With r2SCAN with spin–orbit coupling, we obtain for hole-type charge carriers in cubic BAs an absolute Seebeck coefficient S(T = 900 K) at doping level N = 1e+18 cm⁻³ of 610 μV/K, an absolute Seebeck coefficient S(T = 900 K) at doping level N = 1e+19 cm⁻³ of 414 μV/K, an absolute Seebeck coefficient S(T = 900 K) at doping level N = 1e+20 cm⁻³ of 229 μV/K and an absolute Seebeck coefficient S(T = 900 K) at doping level N = 1e+21 cm⁻³ of 88 μV/K.
Calculations on CB electrons in CdZnTeSe (#160) with r2SCAN with spin–orbit coupling yield an absolute Seebeck coefficient S(T = 900 K) at doping level N = 1e+18 cm⁻³ of -366 μV/K, an absolute Seebeck coefficient S(T = 900 K) at doping level N = 1e+19 cm⁻³ of -184 μV/K and an absolute Seebeck coefficient S(T = 900 K) at doping level N = 1e+20 cm⁻³ of -66 μV/K.
Calculations on CB electrons in 9R-BaSiO<sub>3</sub> with r2SCAN with spin–orbit coupling yield an absolute Seebeck coefficient S(T = 900 K) at doping level N = 1e+18 cm⁻³ of -539 μV/K, an absolute Seebeck coefficient S(T = 900 K) at doping level N = 1e+19 cm⁻³ of -342 μV/K and an absolute Seebeck coefficient S(T = 900 K) at doping level N = 1e+20 cm⁻³ of -162 μV/K.
With HSE06 with spin–orbit coupling, we obtain for holes in LiSrN (P42/mmc) an absolute Seebeck coefficient S(T = 900 K) at doping level N = 1e+18 cm⁻³ of 686 μV/K, an absolute Seebeck coefficient S(T = 900 K) at doping level N = 1e+19 cm⁻³ of 525 μV/K, an absolute Seebeck coefficient S(T = 900 K) at doping level N = 1e+20 cm⁻³ of 330 μV/K and an absolute Seebeck coefficient S(T = 900 K) at doping level N = 1e+21 cm⁻³ of 159 μV/K.
Calculations on hole-type charge carriers in kesterite Ag<sub>2</sub>ZnGeSe<sub>4</sub> with r2SCAN with spin–orbit coupling (remark: The undoped crystal's own electrons and holes change the coefficient by 10 μV/K or more up to 10¹⁹ per cm³ at 900 K, and the second set's often at heavier doping and lower temperature too. Those values, of which some even have their sign reversed, hang on the gap, and on giving electrons and holes the same relaxation time. r2SCAN usually makes a gap too narrow. HSE06 gives these bands a gap of 1.23 eV) yield an absolute Seebeck coefficient S(T = 900 K) at doping level N = 1e+18 cm⁻³ of -2 μV/K, an absolute Seebeck coefficient S(T = 900 K) at doping level N = 1e+19 cm⁻³ of 485 μV/K, an absolute Seebeck coefficient S(T = 900 K) at doping level N = 1e+20 cm⁻³ of 319 μV/K and an absolute Seebeck coefficient S(T = 900 K) at doping level N = 1e+21 cm⁻³ of 154 μV/K.
Calculations on CB electrons in rocksalt LaP (#225) with r2SCAN with spin–orbit coupling (remark: The undoped crystal's own electrons and holes change the coefficient by 10 μV/K or more up to 10¹⁹ per cm³ at 300 K, up to 10¹⁹ at 600 K and up to 10²⁰ at 900 K, and the second set's often at heavier doping and lower temperature too. Those values hang on the gap, and on giving electrons and holes the same relaxation time. r2SCAN usually makes a gap too narrow. HSE06 gives these bands a gap of 0.07 eV) yield an absolute Seebeck coefficient S(T = 900 K) at doping level N = 1e+18 cm⁻³ of -37 μV/K, an absolute Seebeck coefficient S(T = 900 K) at doping level N = 1e+19 cm⁻³ of -50 μV/K, an absolute Seebeck coefficient S(T = 900 K) at doping level N = 1e+20 cm⁻³ of -121 μV/K and an absolute Seebeck coefficient S(T = 900 K) at doping level N = 1e+21 cm⁻³ of -66 μV/K.
With r2SCAN with spin–orbit coupling, we obtain for hole-type charge carriers in Ba<sub>3</sub>SbBO<sub>3</sub> (#194) an absolute Seebeck coefficient S(T = 900 K) at doping level N = 1e+18 cm⁻³ of 722 μV/K, an absolute Seebeck coefficient S(T = 900 K) at doping level N = 1e+19 cm⁻³ of 524 μV/K, an absolute Seebeck coefficient S(T = 900 K) at doping level N = 1e+20 cm⁻³ of 325 μV/K and an absolute Seebeck coefficient S(T = 900 K) at doping level N = 1e+21 cm⁻³ of 125 μV/K.
With HSE06 with spin–orbit coupling, we obtain for hole-type charge carriers in BaZr<sub>2</sub>O<sub>5</sub> (#12) an absolute Seebeck coefficient S(T = 900 K) at doping level N = 1e+18 cm⁻³ of 746 μV/K, an absolute Seebeck coefficient S(T = 900 K) at doping level N = 1e+19 cm⁻³ of 548 μV/K, an absolute Seebeck coefficient S(T = 900 K) at doping level N = 1e+20 cm⁻³ of 350 μV/K and an absolute Seebeck coefficient S(T = 900 K) at doping level N = 1e+21 cm⁻³ of 156 μV/K.
Calculations on hole-type charge carriers in high-pressure orthorhombic FeP<sub>4</sub> with HSE06 with spin–orbit coupling yield an absolute Seebeck coefficient S(T = 900 K) at doping level N = 1e+18 cm⁻³ of 730 μV/K, an absolute Seebeck coefficient S(T = 900 K) at doping level N = 1e+19 cm⁻³ of 532 μV/K, an absolute Seebeck coefficient S(T = 900 K) at doping level N = 1e+20 cm⁻³ of 337 μV/K and an absolute Seebeck coefficient S(T = 900 K) at doping level N = 1e+21 cm⁻³ of 161 μV/K.
With r2SCAN with spin–orbit coupling, we obtain for hole-type charge carriers in ZnBeTe<sub>2</sub> (#122) an absolute Seebeck coefficient S(T = 900 K) at doping level N = 1e+18 cm⁻³ of 604 μV/K, an absolute Seebeck coefficient S(T = 900 K) at doping level N = 1e+19 cm⁻³ of 407 μV/K, an absolute Seebeck coefficient S(T = 900 K) at doping level N = 1e+20 cm⁻³ of 219 μV/K and an absolute Seebeck coefficient S(T = 900 K) at doping level N = 1e+21 cm⁻³ of 85 μV/K.
With HSE06 with spin–orbit coupling, we obtain for CB electrons in RuC<sub>4</sub>O<sub>4</sub> (#72) an absolute Seebeck coefficient S(T = 900 K) at doping level N = 1e+18 cm⁻³ of -821 μV/K, an absolute Seebeck coefficient S(T = 900 K) at doping level N = 1e+19 cm⁻³ of -623 μV/K, an absolute Seebeck coefficient S(T = 900 K) at doping level N = 1e+20 cm⁻³ of -424 μV/K and an absolute Seebeck coefficient S(T = 900 K) at doping level N = 1e+21 cm⁻³ of -227 μV/K.
With r2SCAN with spin–orbit coupling, we obtain for CB electrons in SrMg<sub>2</sub>O<sub>3</sub> (#71) an absolute Seebeck coefficient S(T = 900 K) at doping level N = 1e+18 cm⁻³ of -546 μV/K, an absolute Seebeck coefficient S(T = 900 K) at doping level N = 1e+19 cm⁻³ of -350 μV/K, an absolute Seebeck coefficient S(T = 900 K) at doping level N = 1e+20 cm⁻³ of -177 μV/K and an absolute Seebeck coefficient S(T = 900 K) at doping level N = 1e+21 cm⁻³ of -75 μV/K.
With HSE06 with spin–orbit coupling, we obtain for CB electrons in BaBe<sub>2</sub>(BO<sub>3</sub>)<sub>2</sub> (#70) an absolute Seebeck coefficient S(T = 900 K) at doping level N = 1e+18 cm⁻³ of -609 μV/K, an absolute Seebeck coefficient S(T = 900 K) at doping level N = 1e+19 cm⁻³ of -413 μV/K, an absolute Seebeck coefficient S(T = 900 K) at doping level N = 1e+20 cm⁻³ of -236 μV/K and an absolute Seebeck coefficient S(T = 900 K) at doping level N = 1e+21 cm⁻³ of -110 μV/K.
Calculations on CB electrons in LaPS (#62) with r2SCAN with spin–orbit coupling (remark: The undoped crystal's own electrons and holes change the coefficient by 10 μV/K or more up to 10¹⁸ per cm³ at 600 K and up to 10¹⁹ at 900 K, and the second set's often at heavier doping and lower temperature too. Those values hang on the gap, and on giving electrons and holes the same relaxation time. r2SCAN usually makes a gap too narrow. HSE06 gives these bands a gap of 0.73 eV) yield an absolute Seebeck coefficient S(T = 900 K) at doping level N = 1e+18 cm⁻³ of -255 μV/K, an absolute Seebeck coefficient S(T = 900 K) at doping level N = 1e+19 cm⁻³ of -277 μV/K and an absolute Seebeck coefficient S(T = 900 K) at doping level N = 1e+20 cm⁻³ of -165 μV/K.
Calculations on CB electrons in BiSc(BO<sub>3</sub>)<sub>2</sub> (#148) with r2SCAN with spin–orbit coupling yield an absolute Seebeck coefficient S(T = 900 K) at doping level N = 1e+18 cm⁻³ of -788 μV/K, an absolute Seebeck coefficient S(T = 900 K) at doping level N = 1e+19 cm⁻³ of -590 μV/K, an absolute Seebeck coefficient S(T = 900 K) at doping level N = 1e+20 cm⁻³ of -392 μV/K and an absolute Seebeck coefficient S(T = 900 K) at doping level N = 1e+21 cm⁻³ of -197 μV/K.
With HSE06 with spin–orbit coupling, we obtain for holes in BaSn2O3 (C2/c) an absolute Seebeck coefficient S(T = 900 K) at doping level N = 1e+18 cm⁻³ of 660 μV/K, an absolute Seebeck coefficient S(T = 900 K) at doping level N = 1e+19 cm⁻³ of 462 μV/K, an absolute Seebeck coefficient S(T = 900 K) at doping level N = 1e+20 cm⁻³ of 265 μV/K and an absolute Seebeck coefficient S(T = 900 K) at doping level N = 1e+21 cm⁻³ of 91 μV/K.
Calculations on hole-type charge carriers in Cs<sub>2</sub>Li<sub>3</sub>I<sub>5</sub> (#12) with r2SCAN with spin–orbit coupling yield an absolute Seebeck coefficient S(T = 900 K) at doping level N = 1e+18 cm⁻³ of 693 μV/K, an absolute Seebeck coefficient S(T = 900 K) at doping level N = 1e+19 cm⁻³ of 495 μV/K, an absolute Seebeck coefficient S(T = 900 K) at doping level N = 1e+20 cm⁻³ of 300 μV/K and an absolute Seebeck coefficient S(T = 900 K) at doping level N = 1e+21 cm⁻³ of 128 μV/K.
With r2SCAN with spin–orbit coupling, we obtain for holes in TiRuRhAl (F-43m) (remark: The undoped crystal's own electrons and holes change the coefficient by 10 μV/K or more up to 10¹⁹ per cm³ at 300 K, up to 10²⁰ at 600 K and up to 10²⁰ at 900 K, and the second set's often at heavier doping and lower temperature too. Those values, of which some even have their sign reversed, hang on the gap, and on giving electrons and holes the same relaxation time. HSE06 gives these bands a gap of 0.45 eV) an absolute Seebeck coefficient S(T = 900 K) at doping level N = 1e+18 cm⁻³ of 1 μV/K, an absolute Seebeck coefficient S(T = 900 K) at doping level N = 1e+19 cm⁻³ of 8 μV/K, an absolute Seebeck coefficient S(T = 900 K) at doping level N = 1e+20 cm⁻³ of 67 μV/K and an absolute Seebeck coefficient S(T = 900 K) at doping level N = 1e+21 cm⁻³ of 80 μV/K.
Calculations on electrons in In2AlP3 (I-4m2) with HSE06 with spin–orbit coupling yield an absolute Seebeck coefficient S(T = 900 K) at doping level N = 1e+18 cm⁻³ of -561 μV/K, an absolute Seebeck coefficient S(T = 900 K) at doping level N = 1e+19 cm⁻³ of -373 μV/K, an absolute Seebeck coefficient S(T = 900 K) at doping level N = 1e+20 cm⁻³ of -222 μV/K and an absolute Seebeck coefficient S(T = 900 K) at doping level N = 1e+21 cm⁻³ of -115 μV/K.
Calculations on CB electrons in silinaite (NaLiSi<sub>2</sub>O<sub>5</sub>·2H<sub>2</sub>O) with r2SCAN with spin–orbit coupling yield an absolute Seebeck coefficient S(T = 900 K) at doping level N = 1e+18 cm⁻³ of -553 μV/K, an absolute Seebeck coefficient S(T = 900 K) at doping level N = 1e+19 cm⁻³ of -356 μV/K and an absolute Seebeck coefficient S(T = 900 K) at doping level N = 1e+20 cm⁻³ of -171 μV/K.
Calculations on hole-type charge carriers in alpha-MoSi<sub>2</sub> (#139) with r2SCAN with spin–orbit coupling (remark: The undoped crystal's own electrons and holes change the coefficient by 10 μV/K or more up to 10²¹ per cm³ at 300 K, up to 10²¹ at 600 K and up to 10²¹ at 900 K, and the second set's often at heavier doping and lower temperature too. Those values hang on the overlap, and on giving electrons and holes the same relaxation time. HSE06 gives these bands no gap) yield an absolute Seebeck coefficient S(T = 900 K) at doping level N = 1e+18 cm⁻³ of 1 μV/K, an absolute Seebeck coefficient S(T = 900 K) at doping level N = 1e+19 cm⁻³ of 1 μV/K, an absolute Seebeck coefficient S(T = 900 K) at doping level N = 1e+20 cm⁻³ of 1 μV/K and an absolute Seebeck coefficient S(T = 900 K) at doping level N = 1e+21 cm⁻³ of 10 μV/K.
Calculations on holes in marcasite FeS2 (Pnnm) with HSE06 with spin–orbit coupling yield an absolute Seebeck coefficient S(T = 900 K) at doping level N = 1e+18 cm⁻³ of 662 μV/K, an absolute Seebeck coefficient S(T = 900 K) at doping level N = 1e+19 cm⁻³ of 464 μV/K, an absolute Seebeck coefficient S(T = 900 K) at doping level N = 1e+20 cm⁻³ of 273 μV/K and an absolute Seebeck coefficient S(T = 900 K) at doping level N = 1e+21 cm⁻³ of 126 μV/K.
With HSE06 with spin–orbit coupling, we obtain for CB electrons in Zn<sub>4</sub>SeS<sub>3</sub> (#160) an absolute Seebeck coefficient S(T = 900 K) at doping level N = 1e+18 cm⁻³ of -425 μV/K, an absolute Seebeck coefficient S(T = 900 K) at doping level N = 1e+19 cm⁻³ of -233 μV/K and an absolute Seebeck coefficient S(T = 900 K) at doping level N = 1e+20 cm⁻³ of -84 μV/K.
Calculations on CB electrons in ZnS (#186) with r2SCAN with spin–orbit coupling yield an absolute Seebeck coefficient S(T = 900 K) at doping level N = 1e+18 cm⁻³ of -431 μV/K, an absolute Seebeck coefficient S(T = 900 K) at doping level N = 1e+19 cm⁻³ of -237 μV/K and an absolute Seebeck coefficient S(T = 900 K) at doping level N = 1e+20 cm⁻³ of -85 μV/K.